DFT (r2SCAN) gives Mo67Si33 amorphous alloy (remark: a learned potential made the glass; some cells are partly ordered; not converged) a thermopower at 300 K of -2.1 μV/K.